1. AlAs–AlAs$_{1-x}$P$_{x}$ (x = 0.4375) heterointerface, coherently strained to (001)-oriented GaAs: HSE06 with spin–orbit coupling electron barrier from the first layer into the second -0.210 eV, hole barrier from the first layer into the second 0.152 eV, calculated first layer's gap 1.971 eV, calculated second layer's gap 1.914 eV
2. c-silicon, defect pair of the O interstitial and the O interstitial: DFT-r2SCAN binding energy (positive if they attract) (O_i(0) + O_i(0) → O_i–O_i(0)) 0.40 eV